Simulation summary

At the r2SCAN level, CuCo3La2As4 (P-4m2) shows a total magnetic moment of 0.00 μB per formula unit.

According to WC, MnGe2 (I4/mmm) (remark: another spin order may be lower) has a total magnetic moment of 1.01 μB per formula unit.

According to vdW-DF2, VWO4 (Cmmm) has a total magnetic moment of 2.26 μB per formula unit.

At the GAM level, Tl2MnSiTe4 (I-42m) shows a total magnetic moment of 0.00 μB per formula unit.

At the r2SCAN level, Li5N (P42/mnm) (remark: the magnetic order is undecided) shows a total magnetic moment of 0.56 μB per formula unit.

At the HSE06+D3 level, KRbTe (P4/nmm) shows a total magnetic moment of 0.00 μB per formula unit.

At the PBEsol level, Sn2Co2FeS2 (C2/m) shows a total magnetic moment of 0.00 μB per formula unit.

According to r2SCAN, Sr2Co2O5 (Cc) has a total magnetic moment of 0.00 μB per formula unit.

At the r2SCAN level, ScInIrO6 (P321) shows a total magnetic moment of 0.00 μB per formula unit.

At the PW91 level, MnInO3 (P6_3/mmc) (remark: other calculations of this phase find no net moment) shows a total magnetic moment of 4.00 μB per formula unit.

According to r2SCAN, Al6MgSiC4O4 (Pm) has a total magnetic moment of 0.00 μB per formula unit.

According to r2SCAN, ZnPdMg6Ba2 (Fm-3m) has a total magnetic moment of 1.77 μB per formula unit.